DFT results

As measured, Be2La2O5 (C2/c) has a density of 6.061 g/cm³ (monoclinic, single crystal, X-ray density, X-ray diffraction). DFT-r2SCAN predicts that Be2La2O5 (C2/c, no. 15) has an E above hull of 10 meV/atom, a cohesive energy of 6.66 eV atom⁻¹ and a ρ of 6.07 g cm⁻³.
r2SCAN+U gives Ce3CmV4O16 (C222, no. 21) an E above hull of 1 meV/atom, a ρ of 5.31 g cm⁻³ and a total magnetic moment of 10 μB per formula unit.
r2SCAN+rVV10 predicts that Rb3SiPo3 (C2/m, no. 12) has an E above hull of 0.0 meV/atom, a cohesive energy of 2.88 eV atom⁻¹, a ρ of 5.09 g cm⁻³ and a ΔEf with SOC of -0.722 eV atom⁻¹.
DFT-r2SCAN gives LiBa3RhO6 (C2/c) an E above hull of 0.0 meV/atom, a cohesive energy of 4.96 eV atom⁻¹ and a ρ of 6.05 g cm⁻³.
r2SCAN+rVV10 predicts that CsSbCl4 (C2/m, no. 12) has an E above hull of 8 meV/atom, a cohesive energy of 3.04 eV atom⁻¹, a ρ of 3.62 g cm⁻³ and a ΔEf with SOC of -1.566 eV atom⁻¹.
DFT-r2SCAN gives RuYH5 (Immm, no. 71) an E above hull of 41 meV/atom, a cohesive energy of 3.59 eV atom⁻¹ and a ρ of 5.37 g cm⁻³.
r2SCAN+rVV10 gives HgTl2Cl4 (Pbam, no. 55) an E above hull of 22 meV/atom, a cohesive energy of 2.59 eV atom⁻¹, a ρ of 6.20 g cm⁻³ and a ΔEf with SOC of -1.001 eV atom⁻¹.
r2SCAN+rVV10 predicts that C10H9IO2S (P-1, no. 2) has an E above hull of 242 meV/atom, a cohesive energy of 4.82 eV atom⁻¹, a ρ of 2.07 g cm⁻³ and a ΔEf with SOC of -0.112 eV atom⁻¹.